First-principles data

In2AlAs3 (I-4m2) by r²SCAN+rVV10 → theoretical Kane parameter E<sub>p</sub> for the transition across the lowest direct bandgap 9.99 eV
3C-SiC (F-43m), interstitial Co, in the growth that favours it most by r²SCAN with HSE06 band edges → formation energy in the +3 charge state with the Fermi level at the valence band maximum 3.06 eV, formation energy in the +2 charge state with the Fermi level at the valence band maximum 3.51 eV, formation energy in the +1 charge state with the Fermi level at the valence band maximum 3.60 eV, formation energy in the 0 charge state with the Fermi level at the valence band maximum 5.01 eV, formation energy in the -1 charge state with the Fermi level at the valence band maximum 6.82 eV
Th6Mn23-type Co<sub>23</sub>Hf<sub>6</sub> by DFT (r2SCAN) → N(E<sub>F</sub>) 0.69 per eV per atom
C<sub>36</sub>H<sub>26</sub>Cl<sub>2</sub>N<sub>2</sub>O<sub>8</sub> (P-1) by r²SCAN+rVV10 → magnitude of the Cl quadrupole coupling constant 67.6 MHz, position of the highest-frequency peak in the chlorine NQR spectrum 33.9 MHz
cubic Li<sub>2</sub>O(111) on orthorhombic PbO(100) by r²SCAN+rVV10 with HSE06 band edges → valence-band offset (Li<sub>2</sub>O minus PbO) 0.38 eV, conduction-band offset (Li<sub>2</sub>O minus PbO) 4.15 eV
triclinic TcZn₁₆Si₁₅O₄₈ (P1, No. 1) by DFT (r2SCAN) (remark: the magnetic order is undecided) → largest atom-resolved magnetic moment 1.42 Bohr magnetons, saturation magnetization 0.04 T, lowest energy among non-FM spin configurations, referenced to FM 0.0 meV per magnetic atom
Zn<sub>4</sub>Cu<sub>2</sub>Sr<sub>9</sub>O<sub>14</sub> (C2/m), electrons by HSE06+SOC → thermopower at 900 K for a doping level of 1e+18 cm⁻³ -573 uV/K, thermopower at 900 K for a doping level of 1e+19 cm⁻³ -375 uV/K, thermopower at 900 K for a doping level of 1e+20 cm⁻³ -182 uV/K
MnB<sub>2</sub>F<sub>8</sub> (Pnma) by r²SCAN+U → CBM effective mass 40.00 m0